## SmCsO2 in P6_3/mmc
r2SCAN results
isochoric heat capacity (50 K): 27.6 J/(mol K)
isochoric heat capacity (100 K): 52.8 J/(mol K)
isochoric heat capacity (200 K): 79.2 J/(mol K)
isochoric heat capacity (298 K): 89.2 J/(mol K)
isochoric heat capacity (600 K): 96.8 J/(mol K)
isochoric heat capacity (1000 K): 98.8 J/(mol K)

## boron subarsenide (B$_6$As)
r2SCAN results
isochoric heat capacity (50 K): 2.8 J/(mol K)
isochoric heat capacity (100 K): 16.1 J/(mol K)
isochoric heat capacity (200 K): 51.1 J/(mol K)
isochoric heat capacity (298 K): 85.4 J/(mol K)
isochoric heat capacity (600 K): 140.7 J/(mol K)
isochoric heat capacity (1000 K): 161.0 J/(mol K)

## Ni$_2$CrTi$_3$P$_6$O$_{24}$ in R3, rhombohedral
r2SCAN+U results
isochoric heat capacity (50 K): 68 J/(mol K)
isochoric heat capacity (100 K): 216 J/(mol K)
isochoric heat capacity (200 K): 443 J/(mol K)
isochoric heat capacity (298 K): 580 J/(mol K)
isochoric heat capacity (600 K): 774 J/(mol K)
isochoric heat capacity (1000 K): 846 J/(mol K)

## Mg$_2$P$_2$Se$_6$ in C2/m, monoclinic
r2SCAN+rVV10 results
isochoric heat capacity (50 K): 71 J/(mol K)
isochoric heat capacity (100 K): 143 J/(mol K)
isochoric heat capacity (200 K): 203 J/(mol K)
isochoric heat capacity (298 K): 225 J/(mol K)
isochoric heat capacity (600 K): 243 J/(mol K)
isochoric heat capacity (1000 K): 247 J/(mol K)

## C15 Mo$_2$Zr
r2SCAN results
isochoric heat capacity (50 K): 15.6 J/(mol K)
isochoric heat capacity (100 K): 45.0 J/(mol K)
isochoric heat capacity (200 K): 65.1 J/(mol K)
isochoric heat capacity (298 K): 70.2 J/(mol K)
isochoric heat capacity (600 K): 73.5 J/(mol K)
isochoric heat capacity (1000 K): 74.4 J/(mol K)

## SnMn$_5$O$_{12}$ in C2/m, monoclinic
r2SCAN+U+rVV10 results
isochoric heat capacity (50 K): 29 J/(mol K)
isochoric heat capacity (100 K): 83 J/(mol K)
isochoric heat capacity (200 K): 220 J/(mol K)
isochoric heat capacity (298 K): 311 J/(mol K)
isochoric heat capacity (600 K): 407 J/(mol K)
isochoric heat capacity (1000 K): 434 J/(mol K)

## GaSiPS in P3m1, trigonal
r2SCAN+rVV10 results
isochoric heat capacity (50 K): 16.8 J/(mol K)
isochoric heat capacity (100 K): 40.4 J/(mol K)
isochoric heat capacity (200 K): 71.6 J/(mol K)
isochoric heat capacity (298 K): 84.4 J/(mol K)
isochoric heat capacity (600 K): 95.6 J/(mol K)
isochoric heat capacity (1000 K): 98.0 J/(mol K)

## kiddcreekite (WSnCu$_6$S$_8$)
r2SCAN results
isochoric heat capacity (50 K): 106 J/(mol K)
isochoric heat capacity (100 K): 216 J/(mol K)
isochoric heat capacity (200 K): 325 J/(mol K)
isochoric heat capacity (298 K): 362 J/(mol K)
isochoric heat capacity (600 K): 389 J/(mol K)
isochoric heat capacity (1000 K): 395 J/(mol K)